crystal & symmetry & functional & real dielectric function ε$_1$(633 nm) & imaginary part of the dielectric constant at a wavelength of 633 nm \\
\hline
Al$_2$CuPt$_4$Y & R-3m & r2SCAN & -9.2 & 21 \\
tetragonal Nd2Rh2In & No. 127 & r2SCAN & -4.7 & 20 \\
Ga$_7$Ni$_{16}$Sc$_6$ & Fm-3m & r2SCAN & -7.0 & 17 \\
CuNi$_4$Sc$_5$ & P4/mmm & r2SCAN & -1.1 & 6.0 \\